r²SCAN+rVV10 predicts that amorphous B:H (60 at.% B and 40 at.% H, density 1.435 g/cm³) (remark: a learned potential made the glass; this method failed its lab check; its conductivities tend to be low) has a thermal conductivity at 600 K from Allen-Feldman theory of 0.572 W/m·K.